First-principles data

Calculations on HfSc3Ta4Ga4 (space group I4mm) (-1.5% uniaxial strain along [100]) with mBEEF yield a DOS near EF (about ±0.4 eV) of 0.723 states/eV per atom. With DFT-r2SCAN, we obtain for Ca4Cu3Ag (space group Pmm2) a B0 of 40 GPa. With BEEF-vdW, we obtain for the AlV5 (100) surface (space group Cmmm) (d_slab = 8.6 Å) a DOS near EF (about ±0.2 eV) of 1.269 states/eV per atom. Calculations on TaHf4C5 (space group R-3m) with DFT-r2SCAN yield an elongation ratio of the Wulff shape of 1, a Wulff shape flatness of 1, a relative area of the most exposed facet family in the Wulff construction of 100 %, a Wulff-averaged surface energy of 1.769 J m-2, a ΔEf (5 nm particle) of -0.826 eV/atom and a sphericity Ψ of the equilibrium particle shape of 0.81.